When Na on Ta's site in amorphous Ta2O5 is calculated with HSE06 hybrid DFT (remark: this method missed its lab check; a learned potential made the glass), the standard deviation over sites of the vertical level above valence band (charge -3 to -4) is 0.26 eV.

We ran HSE06 hybrid DFT on Br replacing O in a-Si–N–O (36.4 at.% Si, 18.2 at.% N and 45.5 at.% O) (remark: this method missed its lab check in oxides; a learned potential made the glass; HSE06 spreads holes too much in silica; only 3 of 6 sites gave a value) and found that its standard deviation over sites of the vertical level above valence band (charge 0 to +1) is 0.90 eV and its standard deviation over sites of the vertical level above valence band (charge 0 to -1) is 1.20 eV.

We ran HSE06 hybrid DFT on B replacing Si in a-Hf–Si–O (16.7 at.% Hf, 16.7 at.% Si and 66.7 at.% O) (remark: this method missed its lab check; a learned potential made the glass; only 3 of 6 sites gave a value) and found that its standard deviation over sites of the vertical level above valence band (charge -1 to 0) is 0.21 eV.

We ran HSE06 hybrid DFT on C on Al's site in amorphous LaAlO3 (remark: this method missed its lab check; a learned potential made the glass; only 2 of 6 sites gave a value) and found that its standard deviation over sites of the vertical level above valence band (charge 0 to -1) is 0.04 eV.

We ran HSE06 hybrid DFT on H replacing O in a-Nb–O (28.6 at.% Nb and 71.4 at.% O) (remark: this method missed its lab check; a learned potential made the glass) and found that its standard deviation over sites of the vertical level above valence band (charge 0 to +1) is 0.26 eV.

When Mg on Hf's site in amorphous HfO2 is calculated with HSE06 hybrid DFT (remark: this method missed its lab check; a learned potential made the glass; only 2 of 6 sites gave a value), the standard deviation over sites of the vertical level above valence band (charge -2 to -1) is 0.01 eV.